Task: estimate the PBE result for tetragonal CsLiAu2 (space group I-4m2, #119).
Answer: magnetic moment 0.00 μB per formula unit

Task: estimate the HSE06+D3(BJ) result for HfVSn3S10 (space group P3m1) (remark: another spin order may be lower).
Answer: magnetic moment 1.00 μB per formula unit

Task: estimate the r2SCAN+rVV10 result for Cs2Sb2As4Te (space group P-1).
Answer: magnetic moment 0.00 μB per formula unit

Task: estimate the HSE06 result for Pt3PdNi4 (space group P4mm) (remark: doubtful: the cells may be in different spin or electronic states, so their differences needn't come from the stated change).
Answer: magnetic moment 5.18 μB per formula unit